DFT results

Ni5SiP (space group P4/mmm, #123) | MACE-MPA-0 (machine-learned potential) | unit-cell volume 78.90 Å³ | number of formula units Z 1
CaBiCuSe3 (space group P21/m, #11) | r2SCAN+rVV10 | unit cell volume 295.3 Å³ | number of atoms in the cell 12
InAs (indium monoarsenide) (space group Pnnm, #58) | r2SCAN+rVV10 | unit cell volume 224.8 Å³ | number of atoms in the cell 8
Bi2O2Se (bismuth oxyselenide) (space group I4/mmm, #139) | PBEsol | cell volume V (10 atoms) 182.4 Å³ | volume per atom 18.24 Å³
Tl2Ga2SSe3 (space group R3m, #160) | LDA | conventional cell volume (hexagonal axes) 609.5 Å³ | number of formula units Z 3 | volume per atom 25.40 Å³
BeZn3SSe3 (space group P3m1, #156) | r2SCAN+D4 | conventional cell volume 162.8 Å³ | number of atoms in the cell 8
La2Fe2Al2C (space group C2/m, #12) | r²SCAN | conventional cell volume 266.8 Å³ | number of formula units Z 2
Lu31BiO32(O2)16 (space group Cm, #8) | r²SCAN | cell volume V 2339 Å³ | number of formula units Z 2 | volume per atom 12.18 Å³